First-principles data

According to GW (G0W0@r2SCAN), GaInSeS₂ (space group Cmc2₁) has a computed band gap Eg of 2.6 eV.
At the HSE06 level, Al₂SrBa₂P₄ (space group C2/m) shows a computed band gap Eg of 0.9 eV.